Simulation summary

When K3VCl7 (Cm, no. 8) is calculated with r²SCAN+U+rVV10, the Vzz(V) is 7.87 ×10²¹ V/m², the asymmetry parameter η of the V EFG tensor is 0.90, the magnitude of e²qQ/h at the V site is 9.89 MHz and the max. NQR freq. (V) is 1.93 MHz.
When Tl2PbNp3S8 (R3m) is calculated with r²SCAN+rVV10, the mean atomic volume is 30.4 Å³/atom.
When ErFe4B (P6/mmm) is calculated with r²SCAN, the Vzz(B) is -0.68 ×10²¹ V/m², the asymmetry parameter η of the B EFG tensor is 0.00, the magnitude of e²qQ/h at the B site is 0.664 MHz and the max. NQR freq. (B) is 0.332 MHz.
When a substitutionally disordered alloy of CuAlxRh1−xO2 (x = 0.5) (R-3m, no. 166) is calculated with HSE06, the computed energy band gap is 2.86 eV.
When Ti2CoS3 (P6322, no. 182) is calculated with r²SCAN (remark: not the ground state), the formation energy per atom is -1.25 eV atom⁻¹.
We ran HSE06 on strontium incorporated on the lanthanum sublattice complexed with nitrogen incorporated on the oxygen sublattice in hexagonal lanthanum sesquioxide (P-3m1, no. 164) (remark: the host may rearrange around N_O–Sr_La(+2)) and found that its μ_spin(q = +2) is 2 Bohr magnetons.
We ran r²SCAN+U on Sr6YMn(BO3)6 (P-1, no. 2) (at 600 kelvin) and found that its median mean free path (MFP) of heat-conducting phonons is 11 nm, its median velocity of the phonons responsible for heat conduction is 2.9 km/s and its median lifetime of the phonons responsible for heat conduction is 2.3 ps.
We ran r²SCAN on Sr2MgPd3Ga4 (P-4m2, no. 115) and found that its spectral width of the hyperbolic regime is 0.00 eV and its avg. Im ε_inter for λ from 800 to 2500 nm is 35.
When Y2Sc4Ga3N3 (C2/c, no. 15) is calculated with r²SCAN, the Vzz(Y) is 2.48 ×10²¹ V/m² and the asymmetry parameter η of the Y EFG tensor is 0.07.
When AgHg2AlSe4 (I-42m, no. 121) is calculated with r²SCAN and r²SCAN+rVV10, the high-frequency dielectric constant is 8.96, the index of refraction (n) is 2.99, the n_max − n_min is 0.009, the below-bandgap Fresnel reflectance is 0.249, the electronic polarizability αe is 36.8 Å³ per formula unit and the ωLO,max is 361 cm-1.
When Ag2SnCl6 (R-3, no. 148) (-3% (0001) biaxial strain) is calculated with HSE06+BSE, the binding energy of the lowest zero-momentum exciton is 0.731 eV.
We ran r²SCAN on Ba2Au3Ga4Sb (P-4m2, no. 115) and found that its formation energy per atom is -0.61 eV atom⁻¹.
We ran r²SCAN on Mg3Cu2Ga4 (C2/m, no. 12) and found that its imaginary part of the interband dielectric function at 0.5 eV is 78, its imaginary part of the interband dielectric function at 0.75 eV is 64, its imaginary part of the interband dielectric function at 1 eV is 50, its imaginary part of the interband dielectric function at 1.25 eV is 30, its imaginary part of the interband dielectric function at 1.5 eV is 22 and its imaginary part of the interband dielectric function at 2 eV is 24.
We ran r²SCAN shifted to the HSE06 gap on RaNiIO6 (P312, no. 149) and found that its ordinary-ray index of refraction at a wavelength of 589 nm is 2.23 and its c-axis refractive index at 589 nm is 1.94.
When C13H19N3O5 (P21, no. 4) is calculated with r²SCAN+rVV10, the E_above_hull is 123 meV/atom, the atomization energy per atom is 4.72 eV atom⁻¹ and the volumetric mass density is 1.49 g/cm3.
We ran r²SCAN+rVV10 on (O2)Al2F7 (P-1, no. 2) (remark: the magnetic order is undecided) and found that its maximum local magnetic moment is 0.30 Bohr magnetons, its magnetic polarization J is 0.00 T and its min(E_non-FM) − EFM is -0.4 meV per magnetic atom.
When BiInSn2S5 (Cmc21, no. 36) is calculated with HSE06, the computed energy band gap is 1.71 eV.
We ran r²SCAN+rVV10 on Rb2CdThSe4 (P2/m) and found that its mh* along b is 0.39 m0, its hole effective mass at 4° from the a* axis is 1.9 m0 and its effective mass of holes at 4° to the c-axis is 5.8 m0.
We ran HSE06 with spin–orbit coupling on hole transport in half-Heusler VRuSb and found that its absolute Seebeck coefficient S(T = 600 K) at doping level N = 1e+18 cm⁻³ is 719 μV K⁻¹, its absolute Seebeck coefficient S(T = 600 K) at doping level N = 1e+19 cm⁻³ is 521 μV K⁻¹, its absolute Seebeck coefficient S(T = 600 K) at doping level N = 1e+20 cm⁻³ is 325 μV K⁻¹ and its absolute Seebeck coefficient S(T = 600 K) at doping level N = 1e+21 cm⁻³ is 148 μV K⁻¹.
We ran r²SCAN on Ti2CoAl3 (P63/mmc, no. 194) and found that its density of electronic states at εF is 0.44 per eV per atom.
We ran r²SCAN with spin–orbit coupling on holes in PbS2 (I4/mcm) (remark: The undoped crystal's own electrons and holes change the coefficient by 10 μV/K or more up to 10¹⁸ per cm³ at 300 K, up to 10¹⁹ at 600 K and up to 10¹⁹ at 900 K, and the second set's often at heavier doping and lower temperature too. Those values, of which some even have their sign reversed, hang on the gap, and on giving electrons and holes the same relaxation time. r2SCAN usually makes a gap too narrow. HSE06 gives these bands a gap of 0.25 eV) and found that its absolute Seebeck coefficient S(T = 900 K) at doping level N = 1e+18 cm⁻³ is -38 μV K⁻¹, its absolute Seebeck coefficient S(T = 900 K) at doping level N = 1e+19 cm⁻³ is 13 μV K⁻¹ and its absolute Seebeck coefficient S(T = 900 K) at doping level N = 1e+20 cm⁻³ is 128 μV K⁻¹.
We ran r²SCAN with HSE06 band edges on antisite sulfur on the selenium sublattice in Cu2SiSeS2 (Imm2, no. 44) (Δμ at the growth limit of lowest defect ΔHf) and found that its defect formation energy at mid-gap is 0.15 eV.
We ran r²SCAN on CaIrAl (Pbcm, no. 57) and found that its bulk modulus B0 is 85 GPa.
We ran r²SCAN on a (11-21)-oriented surface of SrAu5 (P6/mmm, no. 191) (half a plane of Au termination above SrAu4) and found that its work function is 4.08 eV.
We ran r²SCAN on La2OSeF2 (R-3m, no. 166) and found that its bulk modulus B0 is 98 GPa.
When C16H19ClFN (P-1, no. 2) is calculated with r²SCAN with spin–orbit coupling, the spin splitting of the valence band is 0.00 meV, the spin-splitting parameter α of the valence band is 0.00 eV Å, the spin splitting of the conduction band is 0.00 meV and the spin-splitting coefficient α for conduction electrons is 0.00 eV Å.
We ran r²SCAN+rVV10 on KBaLaBr6 (P-31c) and found that its formation energy per atom is -2.22 eV atom⁻¹.
When ScFe12 (I4/mmm, no. 139) is calculated with r²SCAN, the magnetic polarization J is 2.13 T and the spin polarization at the Fermi level is -46 %.
When KAgVBr6 (C2, no. 5) is calculated with HSE06, the computed energy band gap is 1.08 eV.
When GeAsP (C2) is calculated with r²SCAN and r²SCAN+rVV10 (remark: signs depend on the cell's orientation), the Pockels tensor component r41 is -0.79 pm/V and the Pockels tensor component r22 is -0.11 pm/V.
We ran r²SCAN+rVV10 on CuSbS2 (copper antimony disulphide) (C2/c, no. 15) and found that its Vzz(Sb) is -23.3 ×10²¹ V/m², its asymmetry parameter η of the Sb EFG tensor is 0.14, its magnitude of e²qQ/h at the Sb site is 306 MHz and its max. NQR freq. (Sb) is 91.3 MHz.
When SrSeO4 (strontium selenate) (I41/amd, no. 141) is calculated with r²SCAN, the E_above_hull is 27 meV/atom, the atomization energy per atom is 4.44 eV atom⁻¹ and the volumetric mass density is 4.12 g/cm3. When SrSeO4 (orthorhombic) is measured, the density is 4.23 g/cm³.